Simulation summary

crystal; symmetry; method; result
SnPtSe; P2_13; r2SCAN; "electrons per atom (filled shells, Pt 5d) 8.8; band centre from the valence band top (filled shells, Pt 5d) -3.38 eV; electrons per atom (filled shells, Sn 5s) 1.5; band centre from the valence band top (filled shells, Sn 5s) -7.11 eV; electrons per atom (filled shells, Sn 5p) 2.3; band centre from the valence band top (filled shells, Sn 5p) -3.25 eV"
TiMo5; C2/m; r2SCAN; "interband ε2 (3 eV) 21; interband ε2 (5 eV) 18"